DFT results

K₂BaGeSe₄ [#121]; HSEsol; cell volume: 472.5 Å³; number of atoms in the cell: 16
Pd3Ni3Cd2N2 [P4mm]; DFT (PBEsol); cell volume: 127.7 Å³; number of formula units Z: 1
chalcopyrite LiGaTe2 [I-42d]; DFT (PBE); cell volume (16 atoms): 491.6 Å³
In₃AlP₃Sb [#160]; GFN1-xTB (tight binding); cell volume (hexagonal axes): 617.3 Å³; number of formula units Z: 3; volume per atom: 25.72 Å³
Au-Mn-Ga compound Au₄MnGa [#65]; DFT (PBEsol); cell volume: 193.9 Å³; number of atoms in the cell: 12
CaCN₂ [#166]; MACE-MPA-0 (machine-learned potential); cell volume (hexagonal axes, 12 atoms): 180.7 Å³; volume per atom: 15.06 Å³
WMoTe₃Se [#8]; rVV10 (remark: doubtful: it relaxed to a cell whose proportions differ from the given one's by over 8%); cell volume: 302.9 Å³; number of atoms in the cell: 12
SrSi₂B₂O₈ [#2]; r2SCAN+rVV10; cell volume (Z = 2): 235.3 Å³
RuNi [R-3m]; SevenNet-0 (machine-learned potential); cell volume (hexagonal axes, Z = 3): 75.44 Å³
BAl₃P₃As [#156]; DFT (PBEsol); cell volume: 150.2 Å³; number of atoms in the cell: 8; volume per atom: 18.77 Å³
FeCo3 [Pmm2]; MACE-MPA-0 (machine-learned potential); cell volume (4 atoms): 44.81 Å³
ordered Sn₀.₂Si₀.₈C [#82]; MACE-MPA-0 (machine-learned potential); cell volume (20 atoms): 230.4 Å³; volume per atom: 11.52 Å³
Pd-Hg-Sn compound Pd₂HgSn₃ [#160]; r2SCAN meta-GGA; cell volume (hexagonal axes, Z = 3): 401.8 Å³
cubic RuSe₂; r2SCAN meta-GGA; cell volume: 212.6 Å³; number of formula units Z: 4; volume per atom: 17.72 Å³
Zr2ScIr6Co3 [C2/m]; PET-OMat-S (machine-learned potential); cell volume: 353.4 Å³; number of formula units Z: 2
TcBe₄Si (technetium beryllium silicide) [#216]; r2SCAN meta-GGA; cell volume (24 atoms): 221.0 Å³
ZrNbN₂ (zirconium niobium nitride) [#156]; r2SCAN meta-GGA; cell volume: 136.4 Å³; number of atoms in the cell: 12; volume per atom: 11.36 Å³
Sr2Ag [Pnnm]; r2SCAN meta-GGA; cell volume (6 atoms): 261.8 Å³
TiRuO₃ (titanium ruthenium oxide) [#161]; DFT-LDA; cell volume (hexagonal axes): 293.0 Å³; number of atoms in the cell: 30
Ta₃SiGe₄ [#215]; DFT (PBE); cell volume: 197.2 Å³; number of atoms in the cell: 8; volume per atom: 24.64 Å³
B2 TiRu [#221]; rSCAN; cell volume: 28.83 Å³; number of atoms in the cell: 2; volume per atom: 14.41 Å³
Fe₂Al₂Si (iron aluminum silicide) [#164]; r2SCAN meta-GGA; cell volume (5 atoms): 64.63 Å³
Cd-Zr compound CdZr₃ [#139]; DFT (PBEsol); cell volume (Z = 2): 169.2 Å³; volume per atom: 21.16 Å³
UAl₂Si (uranium aluminum silicide) [#123]; r2SCAN meta-GGA; cell volume: 73.12 Å³; number of atoms in the cell: 4